Calculated properties

We ran SCAN on gallium aluminum nitride (GaAlN2) (P3m1, No. 156) and found that its conventional cell volume is 43.52 Å³ and its number of atoms in the cell is 4.

We ran HSE06+D3 on 3R-gallium(II) selenide and found that its conventional cell volume (hexagonal axes, 12 atoms) is 284.5 Å³.

When lithium tantalum niobium oxide (Li4Ta3NbO12) (R3, No. 146) is calculated with r²SCAN, the conventional cell volume (hexagonal axes) is 631.2 Å³, the number of formula units Z is 3 and the volume per atom is 10.52 Å³.

When manganese platinum arsenide (MnPtAs) (F-43m, No. 216) is calculated with PET-OMat-S (machine-learned potential), the conventional cell volume is 217.0 Å³ and the number of atoms in the cell is 12.

We ran r²SCAN on sodium lead magnesium fluoride (Na2PbMgF6) (R3, No. 146) and found that its conventional cell volume (hexagonal axes) is 421.8 Å³, its number of formula units Z is 3 and its volume per atom is 14.06 Å³.

We ran PET-OMAD-S (machine-learned potential) on CuAuCdSiTe4 (I-4, No. 82) and found that its conventional cell volume is 461.2 Å³ and its number of atoms in the cell is 16.

We ran PW91 on barium strontium hafnium oxide (Ba2SrHf3O9) (P4/mmm, No. 123) and found that its conventional cell volume (Z = 1) is 219.4 Å³.

We ran r²SCAN on diyttrium carbide (Fd-3m, No. 227) and found that its conventional cell volume (Z = 16) is 1106 Å³ and its volume per atom is 23.04 Å³.

When intermetallic CaLaZn4 (Imm2, No. 44) is calculated with r2SCAN+rVV10, the conventional cell volume is 254.3 Å³ and the number of formula units Z is 2.

When TaAg8 (I4/mmm) is calculated with GGA-PBEsol, the conventional cell volume is 301.5 Å³ and the number of atoms in the cell is 18.

When CdZnGe2N4 (I-4, No. 82) is calculated with r²SCAN, the conventional cell volume is 195.8 Å³ and the number of formula units Z is 2.

We ran LDA on ZnGa2Se2Te2 (P1, No. 1) and found that its conventional cell volume is 181.9 Å³, its number of atoms in the cell is 7 and its volume per atom is 25.98 Å³.

When montroydite (HgO) (Pnma) is calculated with optB88-vdW (remark: doubtful: it relaxed to a cell whose proportions differ from the given one's by over 8%), the conventional cell volume is 119.6 Å³ and the number of formula units Z is 4.

When Al7PSb6 (I-4m2, No. 119) is calculated with r²SCAN, the conventional cell volume is 784.8 Å³, the number of formula units Z is 2 and the volume per atom is 28.03 Å³.

When calcium silver bismuth selenide (Ca2AgBiSe4) (P2/m, No. 10) is calculated with r²SCAN, the conventional cell volume is 206.9 Å³, the number of formula units Z is 1 and the volume per atom is 25.86 Å³.

We ran GGA-PBE on cubic lanthanum dihydride and found that its conventional cell volume is 181.5 Å³ and its number of atoms in the cell is 12.

When GeSi4 (Imma) is calculated with GGA-PBE, the conventional cell volume is 420.0 Å³ and the number of formula units Z is 4.

When barium hafnium titanium oxide (Ba3HfTi2O9) (P4mm, No. 99) is calculated with GGA-PBEsol, the conventional cell volume is 199.2 Å³ and the number of formula units Z is 1.

When lanthanum yttrium manganese oxide (LaY3Mn4O12) (P-42m, No. 111) is calculated with PBE+U, the conventional cell volume is 234.6 Å³ and the number of atoms in the cell is 20.

When indium protactinium oxide (InPaO4) (P2/c, No. 13) is calculated with r2SCAN+rVV10, the conventional cell volume (12 atoms) is 152.0 Å³.

When cadmium mercury sulfide (CdHg2S3) (Cmc2_1, No. 36) is calculated with HSE, the conventional cell volume is 619.6 Å³ and the number of formula units Z is 4.

We ran HSE on bismuth tungsten nitride (BiWN3) (R3c, No. 161) and found that its conventional cell volume (hexagonal axes, 30 atoms) is 391.7 Å³.

We ran r²SCAN on hafnium molybdenum oxide (HfMoO5) (P2_1/c, No. 14) and found that its conventional cell volume (28 atoms) is 348.6 Å³.

We ran r²SCAN on double perovskite LiSr2ReO6 (Fm-3m, No. 225) and found that its conventional cell volume (40 atoms) is 483.2 Å³.